Computed values

hexagonal Mn5Si3 [#193], (0001)-oriented surface, outermost layer Mn3Si3, subsurface 2 Mn and, on the other side, outermost layer 2 Mn, subsurface Mn3Si3; r2SCAN meta-GGA; mean surface energy γ 1.74 J m⁻²; half the trace of the mean surface stress tensor (tensile positive) 0.7 N/m
NiMgY2O6 [#14]; HSE06 hybrid DFT; computed minimum direct band gap 3.13 eV; computed band gap with SOC 2.98 eV
W2Pb2S5Se3 [P3m1]; r2SCAN+rVV10; electronic DOS in a window of about ±0.4 eV centered on the Fermi energy 0.403 states/eV per atom
SnPdS3 [#12]; r2SCAN+rVV10 and r2SCAN; frequency ω of the strongest infrared-active mode 307 1/cm; integrated molar absorption coefficient of the strongest IR band 338 km/mol; total IR intensity 791 km/mol; highest polar longitudinal optical phonon frequency 386 1/cm
ZnSr2TeS5 [#36]; r2SCAN meta-GGA; hydrostatic pressure coefficient of the energy gap 5.0 meV/GPa; computed band gap volume deformation potential -0.20 eV; computed direct band gap deformation potential ∂E_g,dir/∂ln V 1.18 eV; hydrostatic bulk modulus 39.7 GPa
amorphous aluminum boron zirconium oxide (B/(Al+B+Zr) = 0.38, Zr/(Al+B+Zr) = 0.16); r2SCAN meta-GGA (remark: a learned potential made the glass); ε_s 8.932
Hg5ZnS6 [P3m1], neutral S vacancy (site 2 of 6), 36-atom cell; HSE06 hybrid DFT; computed widest DOS gap near the Fermi level E_F 0.963 eV; computed energy gap between occupied and unoccupied states 0.963 eV
KH(100) with a Zr5Te4(110) overlayer; r2SCAN+rVV10; shortest nearest-neighbor distance across the interface 2.05 angstrom; interface dipole (ID) 2.39 eV
BiAg2KF8 [#2]; r2SCAN meta-GGA; net spin moment 0.00 μ_B/atom
Sc2La2BaO7 [#136]; r2SCAN meta-GGA; static k value 25.0
TmTbH2Br4 [#187]; r2SCAN+rVV10 (remark: 4f levels left out); convex hull distance ΔE_hull 2 meV/atom; mass density 6.23 g/cm³
IBr3Cl [P1]; r2SCAN+rVV10; convex hull distance ΔE_hull 63 meV/atom; E_coh per atom 1.50 eV atom⁻¹; mass density 3.90 g/cm³; spin-orbit-corrected formation energy per atom -0.059 eV atom⁻¹
Fe2SrBaC6 [#225]; HSE06 hybrid DFT; net spin moment 0.82 μ_B/atom
C38-type manganese aluminum germanide, at 600 K; r2SCAN meta-GGA; phonon frequency at which cumulative κ_lat reaches 50% of the total 81 1/cm; phonon frequency at which cumulative κ_lat reaches 90% of the total 209 1/cm
Zr2VRu5B2 [P4/mbm]; r2SCAN meta-GGA; ρλ along the worst axis 26.4 ×10⁻¹⁶ Ω m²
PtPd4 [#166]; r2SCAN meta-GGA; 4d orbital population per Pd atom (occupied states) 9.2; normalized first moment of the occupied Pd 4d projected density of states about E_F -2.62 eV; 5d orbital population per Pt atom (occupied states) 8.9; normalized first moment of the occupied Pt 5d projected density of states about E_F -3.24 eV
magnesium metaborate [#60], at 300 K; r2SCAN meta-GGA; median velocity of phonons carrying heat along the best-conducting direction 5.1 km/s; median relaxation time of heat-carrying phonons along the highest-κ direction 1.2 ps
KCsS [#62], on the lattice of RbKS; MS-PBEl; electron band mass 0.33 mₑ
Pt5KGe2 [#71]; r2SCAN meta-GGA; avg. Bader charge (K) 0.74 e; avg. Bader charge (Pt) -0.43 e; avg. Bader charge (Ge) 0.71 e
Cu2Na3RbP2 [#6]; r2SCAN meta-GGA; avg. Bader charge (Rb) 0.68 e; avg. Bader charge (Na) 0.82 e; avg. Bader charge (Cu) -0.10 e; avg. Bader charge (P) -1.46 e
MnSrN3 [#63]; r2SCAN meta-GGA; volume scaling exponent of the magnetic moment 2.31; hydrostatic bulk modulus 91.6 GPa
ScAgMgTe3 [#8]; HSE03 (remark: doubtful); electron band mass 1.28 mₑ
RhBiO3 [#161]; r2SCAN meta-GGA; root-mean-square displacement of bismuth along the c axis at 298 K 0.077 angstrom; rms vibrational amplitude of bismuth in a direction perpendicular to c at 298 K 0.074 angstrom; root-mean-square displacement of rhodium along the c axis at 298 K 0.061 angstrom; rms vibrational amplitude of rhodium in a direction perpendicular to c at 298 K 0.058 angstrom; root-mean-square displacement of oxygen along the c axis at 298 K 0.084 angstrom; rms vibrational amplitude of oxygen in a direction perpendicular to c at 298 K 0.079 angstrom
BiMn4Sb3 [#25]; r2SCAN meta-GGA; absolute value of the spin moment μ_S at the Mn site (SOC included) 3.95 Bohr magnetons; absolute value of the spin moment μ_S at the Bi site (SOC included) 0.16 Bohr magnetons; absolute value of the spin moment μ_S at the Sb site (SOC included) 0.17 Bohr magnetons; total spin mag. moment incl. SO coupling 15.19 μB per formula unit